DFT results

vanadyl phosphate (C2/m) was studied in GGA-PBEsol, where its mean V NN distance equals 1.567 Å. rock-salt cesium chloride (Fm$\bar{3}$m) was studied in GGA-PBEsol (remark: doubtful), where its hole effective mass (harmonic mean over directions) equals 1.801 m_e. silver nitrate (R$\bar{3}$c) (keeping the NaNO$_{3}$ lattice) was studied in DFT-LDA (remark: doubtful), where its hole effective mass (harmonic mean over directions) equals 2.055 m_e. shandite Rh$_{3}$Sn$_{2}$S$_{2}$ (R$\bar{3}$m) was studied in r²SCAN, where its density equals 8.14 g cm⁻³, its ΔE vs. competing phases equals 15 meV per atom, its E$_{coh}$ per atom equals 4.66 eV atom⁻¹ and its D(E$_{F}$) equals 0.53 per eV per atom. Experiment gives it a density of 8.243 g/cm³ (trigonal, X-ray density). Within GGA-PBEsol, a (0001)-oriented surface of β-silicon nitride (P6$_{3}$/m) (7.3 Å thick film) is found to have a valence band maximum below the vacuum level of 5.62 eV. Within LAK, B1 Ga1 In1 P3 (P3m1) is found to have a hole effective mass (harmonic mean over directions) of 0.298 m_e. Within r²SCAN+U, Li2Co3MnO8 (R-3m) is found to have a calculated direct gap E$_{g}$^dir of 1.38 eV. Li6AsSeI (P63mc) was studied in r²SCAN, where its density equals 2.91 g cm⁻³, its ΔE vs. competing phases equals 44 meV per atom and its E$_{coh}$ per atom equals 2.90 eV atom⁻¹. Within PBE0, potassium hexafluorotitanate (Fm$\bar{3}$m) is found to have a magnetization M of 0.00 Bohr magnetons per atom. Within r²SCAN+U+rVV10, Ca4 O5 V1 (R$\bar{3}$m) is found to have a calculated direct gap E$_{g}$^dir of 2.07 eV. Within PBEsol against the same mixture, Cu1 Mo3 Te4 (P$\bar{1}$) (compare: mixture) is found to have an energy above the competing phase assemblage at the GGA-PBEsol level of 62 meV per atom. Ba1 Ta1 Te3 (P6$_{3}$/mmc) was studied in r²SCAN+rVV10, where its calculated E$_{g}$ equals 0.00 eV. As1 B3 N2 (I$\bar{4}$m2) (-1.6% isotropic strain within the (001) plane) was studied in GFN1-xTB (tight binding), where its calculated E$_{g}$ equals 2.77 eV. Within PBE+D3(BJ), a sheet of 2H epsilon-gallium selenide (3 monolayers) is found to have a cleavage energy E$_{cl}$ of 0.31 J/m^2. Within r²SCAN+rVV10, SnTa2MoS6 (P6322) is found to have a magnetization M of 0.00 Bohr magnetons per atom. Within r²SCAN, C1 Ce2 N2 Ru1 (Immm) is found to have a density of 8.27 g cm⁻³, a ΔE vs. competing phases of 135 meV per atom, an E$_{coh}$ per atom of 6.24 eV atom⁻¹ and a D(E$_{F}$) of 0.49 per eV per atom.